| formula | symmetry | theory | remark | heat of formation [eV atom⁻¹] |
|---|---|---|---|---|
| K2CoSnO4 | #82 | r2SCAN+U | - | -1.67 |
| Cs2TaVN4 | #82 | r2SCAN+rVV10 | - | -1.09 |
| BaCrSe3 | Pm-3m | AM05 | not the ground state | -0.88 |
| La2ZnIn | #225 | r2SCAN meta-GGA | - | -0.48 |
| BaAl2Ge2 | I4/mmm | r2SCAN meta-GGA | doubtful: it relaxed to a cell whose proportions differ from the given one's by over 8% | -0.47 |
| Ca2CrRhO6 | #14 | r2SCAN+U | - | -2.31 |
| ZrNiGa | #189 | r2SCAN meta-GGA | - | -0.69 |
| TaRuNi4 | #216 | DFT-LDA | doubtful: it includes the strain energy of another functional's geometry | -0.21 |